Computed values

When Cs2AuCuO2 [C2/m] is calculated with PBE+U+D4, the volume of the conventional unit cell is 340.1 Å³ and the number of atoms in the cell is 12. When MgZnAsH [R-3m] is calculated with PBEsol, the unit cell volume (hexagonal axes) is 364.3 Å³ and the number of atoms in the cell is 24. When Rb2Cd2O3 [P21/c] is calculated with r2SCAN+rVV10, the conventional cell volume (14 atoms) is 266.8 Å³. When NaP3 [R-3m] is calculated with WC, the unit-cell volume (hexagonal axes) is 369.0 Å³, the number of formula units Z is 3 and the volume per atom is 30.75 Å³. We ran r2SCAN+rVV10 on Ni11Ge2Te4 [P4mm] and found that its unit cell volume (17 atoms) is 255.9 Å³ and its volume per atom is 15.05 Å³. We ran PBEsol on NaLaHf2O6 [P4/mmm] and found that its volume of the conventional unit cell is 134.1 Å³ and its number of formula units Z is 1. When LaAgSeTe [R-3m] is calculated with PBEsol, the cell volume V (hexagonal axes, 24 atoms) is 676.7 Å³. When MgNi4Sn5 [C2/m] is calculated with r2SCAN, the conventional cell volume (Z = 2) is 356.6 Å³. When Mn2Te2Se [C2/m] is calculated with r2SCAN+rVV10, the volume of the conventional unit cell is 478.0 Å³ and the number of atoms in the cell is 20. When A15 Nb3Si [Pm-3n] is calculated with r2SCAN, the unit cell volume is 134.7 Å³, the number of atoms in the cell is 8 and the volume per atom is 16.84 Å³. When Li2HgSiSe4 [Ama2] is calculated with r2SCAN, the cell volume V (32 atoms) is 782.2 Å³. We ran r2SCAN+U on Nb8WMo7O32 [Fmm2] and found that its conventional cell volume is 2294 Å³ and its number of formula units Z is 4. We ran r2SCAN on YScSi2O7 [C2] and found that its volume of the conventional unit cell is 267.4 Å³ and its number of atoms in the cell is 22. When Ti3Fe4In [P4/mmm] is calculated with SevenNet-l3i5 (machine-learned potential), the unit cell volume is 107.7 Å³, the number of atoms in the cell is 8 and the volume per atom is 13.47 Å³. We ran vdW-DF2 on Zn4P [Pm-3m] and found that its unit cell volume (Z = 1) is 133.8 Å³. When Mg2PtAg [P4/mmm] is calculated with r2SCAN+SOC, the volume of the unit cell is 67.07 Å³, the number of atoms in the cell is 4 and the volume per atom is 16.77 Å³. When LaMg9Pd3 [C2/m] is calculated with r2SCAN, the cell volume V is 530.4 Å³ and the number of atoms in the cell is 26. When Cd2InBiO6 [R3] is calculated with PBEsol, the cell volume (hexagonal axes, Z = 3) is 398.4 Å³ and the volume per atom is 13.28 Å³. When CdZnTe2 [P3m1] is calculated with Stillinger-Weber (force field), the unit cell volume is 124.1 Å³ and the number of formula units Z is 1. We ran r2SCAN on CaC2-type LaC2 and found that its volume of the unit cell (6 atoms) is 102.8 Å³. We ran PBEsol on Co3Pt2Ni4 [C2/m] and found that its conventional cell volume (Z = 2) is 208.2 Å³. We ran PET-OMat-S (machine-learned potential) on AgIn [I41/amd] and found that its conventional cell volume is 169.7 Å³, its number of atoms in the cell is 8 and its volume per atom is 21.21 Å³. When ordered MoTa0.5Nb0.5C2 [Pmmm] is calculated with PET-OMAD-S (machine-learned potential), the unit cell volume is 84.80 Å³, the number of atoms in the cell is 8 and the volume per atom is 10.60 Å³. When Hf2O [P-3m1] is calculated with PBEsol (remark: doubtful: two programs disagree under PBEsol), the unit-cell volume is 44.78 Å³, the number of atoms in the cell is 3 and the volume per atom is 14.93 Å³.